{"compound": "Pd4AuSe", "space_group": "C2/c", "method": "r2SCAN", "volume of the unit cell [Å³]": 399.8, "number of formula units Z": 4}
{"compound": "delafossite YCuO2", "space_group": "R-3m", "method": "r2SCAN+D3(BJ)", "conventional cell volume (hexagonal axes, Z = 3) [Å³]": 182.0}